HSE06 gives AgCu3Bi3 [I4mm] a unit cell volume (14 atoms) of 298.3 Å³.

r2SCAN predicts that BaCe2O4 [Pnma, No. 62] has a unit cell volume (28 atoms) of 486.1 Å³.

r2SCAN gives Nd2Tb4O8(O2) [C2/m, No. 12] a unit cell volume of 449.9 Å³ and a number of atoms in the cell of 32.

PET-OMat-S (machine-learned potential) gives AlBN2 [P3m1] a unit cell volume of 66.49 Å³ and a number of atoms in the cell of 8.

EAM (force field) gives Al2Pt [I4/mcm, No. 140] (remark: doubtful: it relaxed to a cell whose proportions differ from the given one's by over 8%) a unit cell volume of 200.8 Å³, a number of formula units Z of 4 and a volume per atom of 16.73 Å³.

PET-OMat-S (machine-learned potential) predicts that η2-AlCu [C2/m] has a unit cell volume (Z = 10) of 279.5 Å³.

r²SCAN+rVV10+SOC gives Sn2Te3 [R-3m, No. 166] a unit cell volume (hexagonal axes) of 477.8 Å³ and a number of atoms in the cell of 15.

PBEsol gives BeNi [Pm-3m, No. 221] a unit cell volume of 17.25 Å³ and a number of atoms in the cell of 2.

BEEF-vdW predicts that Ir2Co [C2/m] has a unit cell volume (12 atoms) of 162.9 Å³.

PBE gives BiAs3Al4O12 [R3m, No. 160] a unit cell volume (hexagonal axes) of 698.3 Å³, a number of formula units Z of 3 and a volume per atom of 11.64 Å³.

MACE-MPA-0+D3(BJ) (machine-learned potential) gives Mg4Zn3O7 [R3m, No. 160] a unit cell volume (hexagonal axes) of 403.4 Å³ and a number of atoms in the cell of 42.

r2SCAN predicts that PbBi8Si7O28 [Cm, No. 8] has a unit cell volume (88 atoms) of 1253 Å³.

r²SCAN+rVV10 predicts that ZnCr2ZrSe6 [Cm, No. 8] has a unit cell volume (Z = 16) of 3546 Å³.

HSE06+D3(BJ) predicts that InGeBiS [P3m1, No. 156] has a unit cell volume (4 atoms) of 110.0 Å³.

WC gives HfZrHg2 [P4mm, No. 99] a unit cell volume (4 atoms) of 84.17 Å³ and a volume per atom of 21.04 Å³.

PET-OMAD-S (machine-learned potential) gives AlGeSb [R-3m, No. 166] a unit cell volume (hexagonal axes, Z = 6) of 496.6 Å³.

r²SCAN+rVV10 predicts that PdOsS3 [P21/c, No. 14] has a unit cell volume of 323.8 Å³ and a number of atoms in the cell of 20.

PBE predicts that Li3NbS4 [P-43m, No. 215] has a unit cell volume (8 atoms) of 222.3 Å³ and a volume per atom of 27.78 Å³.

SCAN+rVV10 predicts that Ca4S3Se [Pm-3m, No. 221] has a unit cell volume of 190.2 Å³, a number of atoms in the cell of 8 and a volume per atom of 23.77 Å³.

HSE06 gives ZrPt2Ni [I4/mmm, No. 139] a unit cell volume (8 atoms) of 121.7 Å³.

LDA gives Bi2O2Te [I4/mmm, No. 139] a unit cell volume of 194.5 Å³ and a number of atoms in the cell of 10.

r²SCAN+rVV10 gives Zn3SnO [Pm-3m, No. 221] a unit cell volume (Z = 1) of 77.10 Å³.

PBEsol gives ZrTi3Si3Ge [Pm, No. 6] a unit cell volume of 124.2 Å³ and a number of formula units Z of 1.

r²SCAN+U+rVV10 gives Cu4PtO5 [Cccm, No. 66] a unit cell volume (40 atoms) of 442.4 Å³.